[optB86b-vdW] tetragonal YGeTe₄ (P4/nmm, tetragonal): volume of the conventional unit cell (12 atoms) = 349.8 Å³
[MACE-MPA-0 (machine-learned potential)] orthorhombic TiSi₃O₈ (Cmmm, orthorhombic): volume of the conventional unit cell (24 atoms) = 207.0 Å³
[r²SCAN] cubic Ag₃SbO₄ (P4̄3n, cubic): volume of the conventional unit cell = 246.5 Å³, number of formula units Z = 2
[GGA-PBE] tetragonal CoPaSbAs (P4/nmm, tetragonal): volume of the conventional unit cell (8 atoms) = 159.4 Å³
[r²SCAN] orthorhombic FeNbGe (Pnma, orthorhombic): volume of the conventional unit cell (Z = 4) = 177.0 Å³
[r2SCAN+U] tetragonal Cr₂La₂O₅ (P4₂/m, tetragonal): volume of the conventional unit cell (Z = 2) = 251.5 Å³
[MACE-MPA-0 (machine-learned potential)] hexagonal InAu₂Y (P6₃/mmc, hexagonal): volume of the conventional unit cell (Z = 2) = 178.9 Å³
[r2SCAN+rVV10] C20H18CoN6O10 (P-1): volume of the conventional unit cell = 510.9 Å³, number of formula units Z = 1
[r²SCAN] tetragonal inverse spinel magnesium orthostannate: volume of the conventional unit cell = 322.6 Å³, number of atoms in the cell = 28, volume per atom = 11.52 Å³
[optB88-vdW] cubic TaTl₃S₄ (I4̄3m, cubic): volume of the conventional unit cell = 462.6 Å³, number of formula units Z = 2, volume per atom = 28.91 Å³
[GGA-PBE] orthorhombic ordered Cs₀.₇₅Rb₀.₂₅F (Cmmm, orthorhombic): volume of the conventional unit cell (16 atoms) = 439.1 Å³
[LAK] hexagonal Al₂Ni (P6̄2m, hexagonal): volume of the conventional unit cell = 119.8 Å³, number of atoms in the cell = 9